| crystal | symmetry | functional | remark | result |
|---|---|---|---|---|
| Y3NiO6 | Pnnm | r2SCAN+U | - | cell volume 276.4 Å³; number of atoms in the cell 20 |
| CsTlBr3 | Fm-3m | r2SCAN+rVV10 | - | cell volume (40 atoms) 1542 Å³ |
| Ti2Pd2InBi | I-42d | SevenNet-0+D3(BJ) (machine-learned potential) | - | cell volume 481.3 Å³; number of formula units Z 4; volume per atom 20.05 Å³ |
| SrScAgTe3 | P2_1/m | optPBE-vdW | - | cell volume 362.2 Å³; number of formula units Z 2 |
| ordered LaTe0.25Se0.5S1.25 | P1 | DFT-r2SCAN | - | cell volume 304.3 Å³; number of atoms in the cell 12 |
| ZrNb3C4 | Pm-3m | OFR2 | - | cell volume (8 atoms) 92.43 Å³; volume per atom 11.55 Å³ |
| MgAg2Al2 | C2/m | DFT-HSE06 | - | cell volume (10 atoms) 177.7 Å³; volume per atom 17.77 Å³ |
| CaCuZn2Sn | Fmm2 | DFT-r2SCAN | doubtful: it relaxed to a cell whose proportions differ from the given one's by over 8% | cell volume (20 atoms) 398.9 Å³ |
| Pd | Fm-3m | DFT-PBE | - | cell volume 61.19 Å³; number of atoms in the cell 4 |
| Cr2Os6C | P-3m1 | DFT-r2SCAN | - | cell volume 113.3 Å³; number of atoms in the cell 9; volume per atom 12.59 Å³ |
| AlB2-type yttrium disilicide | - | DFT-PBEsol | - | cell volume (Z = 1) 55.83 Å³ |
| Fe3Sb2 | P-6m2 | r2SCAN+rVV10 | - | cell volume (Z = 1) 83.35 Å³ |
| Ag8Cu | P-1 | EAM (force field) | - | cell volume (Z = 1) 149.0 Å³ |
| magnesium orthosilicate (Mg2SiO4) | I-42d | rigid-ion Morse (force field) | - | cell volume (Z = 4) 325.2 Å³ |
| La2Ir4GaGe3 | P-4m2 | DFT-r2SCAN | - | cell volume (Z = 1) 187.0 Å³ |
| NaPb2GaO4 | I-42m | DFT-HSE06 | - | cell volume (16 atoms) 281.5 Å³; volume per atom 17.59 Å³ |
| Ru3PtGa4 | Pmmm | DFT-r2SCAN | - | cell volume (8 atoms) 109.8 Å³; volume per atom 13.72 Å³ |
| SrMgNi2 | Pmma | DFT-r2SCAN | - | cell volume 161.1 Å³; number of formula units Z 2 |
| SrClI | P4/nmm | PET-MAD-S 1.6 (machine-learned potential) | - | cell volume 190.9 Å³; number of formula units Z 2 |
| Ga2AsCl | Pmn21 | PET-MAD-S 1.6 (machine-learned potential) | - | cell volume 213.4 Å³; number of atoms in the cell 8 |
| AgCo5Al6 | Cmmm | BEEF-vdW | - | cell volume 300.5 Å³; number of atoms in the cell 24 |
| Al4N3P | Pm | DFT-PBEsol | - | cell volume (8 atoms) 99.84 Å³ |
| RbZn3ScS5 | R3m | HSEsol | - | cell volume (hexagonal axes) 631.2 Å³; number of formula units Z 3 |
| Cd3HgSe4 | Pmc2_1 | PET-OMAD-S (machine-learned potential) | - | cell volume 452.9 Å³; number of formula units Z 2; volume per atom 28.31 Å³ |
| V9Mo | C2/m | MACE-MPA-0 (machine-learned potential) | - | cell volume 270.8 Å³; number of formula units Z 2 |
| AcAg2Cd | Fm-3m | DFT-r2SCAN | - | cell volume (Z = 4) 404.0 Å³ |
| Ti2WZn | Fm-3m | PET-OMat-S (machine-learned potential) | - | cell volume 252.9 Å³; number of formula units Z 4 |
| Pb6SSe5 | C2/m | MACE-MPA-0 (machine-learned potential) | - | cell volume (24 atoms) 713.6 Å³ |
| MgCu2I4 | I-42m | DFT-HSE06 | - | cell volume 471.5 Å³; number of formula units Z 2 |
| titanium monohydride (TiH) | P4/nmm | DFT-r2SCAN | - | cell volume 39.64 Å³; number of formula units Z 2; volume per atom 9.910 Å³ |
| Sr2YScAg4Zn4 | C2/m | DFT-r2SCAN | - | cell volume 547.6 Å³; number of formula units Z 2; volume per atom 22.82 Å³ |
| ScZnTlC2 | P-4m2 | PET-OMAD-S (machine-learned potential) | - | cell volume 81.08 Å³; number of atoms in the cell 5 |